DFT results

According to r2SCAN+rVV10, C40 TaGe2(10-10) on a cubic NaF(100) substrate (remark: this method failed a lab check: work of separation) has a work of separation of 0.842 J/m².
At the r2SCAN+rVV10 level, I-42m Cu2CdSiTe4(110) on P63/mmc WSe2(0001) shows a work of separation of 0.209 J/m², a shortest distance across of 2.47 Å and an interface dipole of 0.549 eV.